Computed values

Formula  Symmetry  Theory  Result
cubic Cu₃Na₄KCl₁₂  Im-3, cubic  DFT (r2SCAN)  electrons per atom (filled shells, K 3p) 6.0; band centre from the Fermi level (filled shells, K 3p) -12.70 eV; electrons per atom (filled shells, Cu 3d) 9.3; band centre from the Fermi level (filled shells, Cu 3d) -2.47 eV; electrons per atom (filled shells, Cl 3p) 5.6; band centre from the Fermi level (filled shells, Cl 3p) -2.16 eV
monoclinic Pt₂Mg₃Sr  C2/m, monoclinic  DFT (r2SCAN)  electrons per atom (filled shells, Pt 5d) 9.6; band centre from the Fermi level (filled shells, Pt 5d) -3.08 eV
hexagonal TiRaGe₃O₉  P-6c2, hexagonal  DFT (r2SCAN)  electrons per atom (filled shells, O 2p) 5.0; band centre from the valence band top (filled shells, O 2p) -2.21 eV
rhombohedral PuY₃K₄Se₈  R-3m, rhombohedral  r2SCAN+rVV10  electrons per atom (filled shells, Se 4p) 4.9; band centre from the valence band top (filled shells, Se 4p) -2.39 eV
RbLiTeO3·2H2O  P1  DFT (r2SCAN)  electrons per atom (filled shells, Te 5p) 2.0; band centre from the valence band top (filled shells, Te 5p) -3.53 eV; electrons per atom (filled shells, O 2p) 5.1; band centre from the valence band top (filled shells, O 2p) -2.63 eV
tetragonal BiSn₃Ag₄Sr₂  P-4m2, tetragonal  DFT (r2SCAN)  electrons per atom (filled shells, Bi 6s) 1.9; band centre from the Fermi level (filled shells, Bi 6s) -11.08 eV; electrons per atom (filled shells, Bi 6p) 3.7; band centre from the Fermi level (filled shells, Bi 6p) -2.99 eV
In3AlF6  Immm  DFT (r2SCAN)  electrons per atom (filled shells, In 5s) 1.7; band centre from the valence band top (filled shells, In 5s) -1.51 eV; electrons per atom (filled shells, In 5p) 0.5; band centre from the valence band top (filled shells, In 5p) -3.54 eV; electrons per atom (filled shells, Al 3p) 0.5; band centre from the valence band top (filled shells, Al 3p) -5.48 eV
hexagonal Sn₄Au₆Ba  P-6, hexagonal  DFT (r2SCAN)  electrons per atom (filled shells, Sn 5p) 2.8; band centre from the Fermi level (filled shells, Sn 5p) -3.21 eV
orthorhombic NiLuGe₂  Immm, orthorhombic  DFT (r2SCAN)  electrons per atom (filled shells, Ge 4s) 1.4; band centre from the Fermi level (filled shells, Ge 4s) -9.17 eV; electrons per atom (filled shells, Ge 4p) 2.9; band centre from the Fermi level (filled shells, Ge 4p) -3.71 eV
TiTaVO6  P42nm  r2SCAN+U  electrons per atom (filled shells, O 2p) 4.9; band centre from the valence band top (filled shells, O 2p) -4.11 eV
NbWRhIr  I-4m2  DFT (r2SCAN)  electrons per atom (filled shells, Nb 4d) 4.2; band centre from the Fermi level (filled shells, Nb 4d) -2.80 eV; electrons per atom (filled shells, W 5d) 4.8; band centre from the Fermi level (filled shells, W 5d) -2.80 eV; electrons per atom (filled shells, Rh 4d) 8.2; band centre from the Fermi level (filled shells, Rh 4d) -3.09 eV
orthorhombic AuTh₃C  Cmcm, orthorhombic  DFT (r2SCAN)  electrons per atom (filled shells, Th 6d) 2.7; band centre from the Fermi level (filled shells, Th 6d) -1.99 eV; electrons per atom (filled shells, Th 5f) 0.5; band centre from the Fermi level (filled shells, Th 5f) -1.66 eV; electrons per atom (filled shells, Au 5d) 9.4; band centre from the Fermi level (filled shells, Au 5d) -5.18 eV